Computed values

- Cs2CrCl6 [I4/mmm]: r2SCAN+U (remark: the magnetic order is undecided) magnetic moment per formula unit 0.00 μB
- ScMoTc2 [Fm-3m, no. 225]: r2SCAN (remark: the magnetic order is undecided) magnetic moment per formula unit 0.3 μB
- Hf3Zr2Al2Si2 [P21/c]: r2SCAN magnetic moment per formula unit 0.00 μB
- ScAl2 [P6/mmm, no. 191]: r2SCAN magnetic moment per formula unit 0.00 μB
- Ca2V2O7 (calcium pyrovanadate) [C2/m, no. 12]: r2SCAN magnetic moment per formula unit 0.00 μB
- TaW2ReSe8 [P-6m2, no. 187]: LDA magnetic moment per formula unit 0.00 μB
- ScCoGe [P-62m]: r2SCAN (remark: the magnetic order is undecided) magnetic moment per formula unit 0.38 μB
- CaIn2Te4 [P4/nbm, no. 125]: r2SCAN magnetic moment per formula unit 0.00 μB
- rutile-type iron dioxide: r2SCAN magnetic moment per formula unit 0.00 μB
- LiReIr4Zn2 [P-6m2, no. 187]: r2SCAN magnetic moment per formula unit 0.00 μB
- Mn2IrPd [C2/m, no. 12]: r2SCAN+rVV10 magnetic moment per formula unit 0.00 μB
- ZrCo4P2 [P42/mnm]: r2SCAN magnetic moment per formula unit 0.00 μB
- CaYNiF7 [Pmn2_1, no. 31]: r2SCAN+U magnetic moment per formula unit 0.00 μB
- MnFe4Pt2Co3 [Pm, no. 6]: PBEsol (remark: another spin order may be lower) magnetic moment per formula unit 20.87 μB
- LiTiW3Si8N16 [P6_3/mmc, no. 194]: r2SCAN magnetic moment per formula unit 0.00 μB
- Ba2Cd2As2S [R-3m, no. 166]: r2SCAN+rVV10 magnetic moment per formula unit 0.00 μB